crystal & space group & system & functional & ρλ along the c-axis [10⁻¹⁶ Ω m²] \\
\hline
SnMgAu2Sr & I-4m2 & keeping the SrAu2ZnSn lattice & DFT (PBEsol) & 14.81 \\